Simulation summary

We ran DFT-LDA on MoBr₃ in Pmmn and found that its unit cell volume (Z = 4) is 411.0 Å³.
When Ir₅Be₆Ga in Immm is calculated with DFT (r2SCAN), the conventional cell volume is 260.9 Å³ and the number of atoms in the cell is 24.
When LiCuO2 in P3m1 is calculated with DFT (r2SCAN), the volume of the unit cell (Z = 1) is 37.12 Å³.
We ran DFT (r2SCAN) on NaBiTi₂O₆ in R3 and found that its unit cell volume (hexagonal axes, Z = 3) is 352.5 Å³.
When CeCoSi₃ in I4mm is calculated with DFT (r2SCAN), the unit cell volume is 160.3 Å³ and the number of atoms in the cell is 10.
When HfSnS₄ in P3m1 is calculated with rev-vdW-DF2, the conventional cell volume is 136.2 Å³ and the number of atoms in the cell is 6.
When PbO in P4/nmm is calculated with DFT (r2SCAN), the cell volume is 84.80 Å³ and the number of formula units Z is 2.
We ran PBEsol+D3 on Cs₂Li₄AsSb in Pmm2 and found that its volume of the unit cell is 222.2 Å³ and its number of formula units Z is 1.